Calculated properties

| compound | symmetry | functional | result |
|---|---|---|---|
| IrCu | R-3m | BEEF-vdW | conventional cell volume (hexagonal axes) 81.97 Å³; number of atoms in the cell 6 |
| InGaAl4P2As4 | C2/m | PBEsol | cell volume V 436.6 Å³; number of atoms in the cell 24; volume per atom 18.19 Å³ |
| InSn2 | I4/mmm | LDA | unit-cell volume 153.4 Å³; number of atoms in the cell 6 |
| rock-salt indium phosphide | Fm-3m | r²SCAN | unit cell volume 165.9 Å³; number of atoms in the cell 8 |
| AuIn5 | P4/mmm | MS-B86bl | unit cell volume 144.9 Å³; number of formula units Z 1; volume per atom 24.15 Å³ |
| FeSi4As2P2 | P1 | PBEsol | conventional cell volume (Z = 1) 149.1 Å³ |
| TlGaTe2 (thallium gallium telluride) | Ama2 | HSE06 | unit cell volume (Z = 4) 692.9 Å³ |
| beta-stannous fluoride | - | rev-vdW-DF2 | volume of the unit cell 207.2 Å³; number of formula units Z 4; volume per atom 17.27 Å³ |
| Cs2Ni3S2 | R-3m | r²SCAN | unit cell volume (hexagonal axes, 21 atoms) 599.6 Å³ |
| AsSb3Se4Te2 | Pm | r2SCAN+rVV10 | cell volume V (Z = 1) 282.8 Å³ |
| Pt5Pd3 | R-3m | PBEsol | conventional cell volume (hexagonal axes) 355.0 Å³; number of formula units Z 3 |
| Ti2RuAl3 | P3m1 | AM05 | volume of the conventional unit cell 93.62 Å³; number of atoms in the cell 6; volume per atom 15.60 Å³ |
| FeCoNi2Pt4 | I4/mmm | MACE-MPA-0 (machine-learned potential) | conventional cell volume 218.3 Å³; number of atoms in the cell 16; volume per atom 13.65 Å³ |
| LiRhSi2 | P21/m | HSE06 | conventional cell volume 112.9 Å³; number of atoms in the cell 8 |
| ScCrF5 | P2_1/m | r2SCAN+U+rVV10 | unit-cell volume 204.8 Å³; number of atoms in the cell 14 |
| chalcopyrite magnesium germanium arsenide | - | PET-OMat-S (machine-learned potential) | cell volume 409.5 Å³; number of atoms in the cell 16 |
| NaMgBi | P4/nmm | r2SCAN+rVV10 | unit-cell volume 170.6 Å³; number of formula units Z 2; volume per atom 28.44 Å³ |
| YIrAl | Imma | PBE | cell volume 221.7 Å³; number of atoms in the cell 12 |
| RbMo3O8 | P-3m1 | HSE06 | volume of the unit cell 224.3 Å³; number of formula units Z 1 |
| Al3Sn | C2/m | PBEsol | unit cell volume 154.5 Å³; number of atoms in the cell 8; volume per atom 19.31 Å³ |
| Ba(XeF2)5(AsF6)2 | Fmmm | HSE06 | unit-cell volume 2366 Å³; number of formula units Z 4; volume per atom 19.72 Å³ |
| MnOCl (manganese(III) oxychloride) | Pmmn | r2SCAN+rVV10 | unit-cell volume (6 atoms) 96.24 Å³; volume per atom 16.04 Å³ |
| rock-salt CaO | Fm-3m | HSE06 | volume of the conventional unit cell 111.3 Å³; number of formula units Z 4 |
| YMg15 | P-6m2 | r²SCAN | cell volume 375.4 Å³; number of formula units Z 1; volume per atom 23.46 Å³ |
| TiAl2 | Cmmm | RPBE | unit cell volume 194.3 Å³; number of formula units Z 4 |
| Mg2MnF6 | P-31m | r2SCAN+U | cell volume 103.4 Å³; number of atoms in the cell 9 |
| Y2Cu2Te3S | Cm | BLYP | conventional cell volume 451.6 Å³; number of formula units Z 2 |
| HfZrCN | P-6m2 | PET-MAD-S 1.6 (machine-learned potential) | unit-cell volume (Z = 2) 98.40 Å³ |
| InGa2AlP2N2 | P2 | r²SCAN | cell volume (8 atoms) 131.1 Å³ |
| Y3Cu4As4 | Immm | PBEsol | unit cell volume 390.4 Å³; number of formula units Z 2 |
| Sr2HfSnO6 | P4/mmm | optB88-vdW | volume of the unit cell 140.6 Å³; number of atoms in the cell 10; volume per atom 14.06 Å³ |
| Sr4Sn3Si | Pmm2 | r²SCAN | cell volume V 265.3 Å³; number of atoms in the cell 8 |